Computed values

r2SCAN+rVV10 run on CrSeS (#187) finished: calculated band gap = 0.06 eV
DFT-HSE06 run on TaTi2SiC4 (#156), at 4.5 GPa finished: calculated band gap = 0.00 eV
DFT (LDA) run on YPbSnGe (Cmcm) finished: calculated band gap = 0.00 eV
HSEsol+SOC run on TiV2Mo(110) surface (#216), 4.3 Å slab finished: calculated band gap = 0.00 eV
DFT-HSE06 run on Cs2TlBr3 (#12) finished: calculated band gap = 4.57 eV
DFT-HSE06 run on CsCu2TcCl8 (#12) finished: calculated band gap = 0.00 eV
N12-SX run on Mg2MnWO6 (P21/c), spins alternating (001) planes finished: calculated band gap = 1.76 eV
SOGGA11-X run on ordered Mg0.5Zn0.5Pb2Sn2Te5 (#6) finished: calculated band gap = 1.55 eV